Simulation summary

AMSET, without screening, in r2SCAN with spin-orbit coupling gives GaZnAgS₃ (C222, No. 21) (temperature: 300, carriers: holes, doping: 19) a hole mobility at 300 K (AMSET) of 23 cm²/(V s), an AMSET-predicted Seebeck coefficient α at nh = 10¹⁹ cm⁻³ and T = 300 K of 354 μV K⁻¹ and a maximum p-type power factor at 300 K from AMSET of 5.8 μW/(cm K²).